Simulation summary

Within rSCAN, niobium diboride (P63/mmc) is found to have a mean density of states in a window of roughly ±0.4 eV centred on EF of 0.120 states/eV per atom.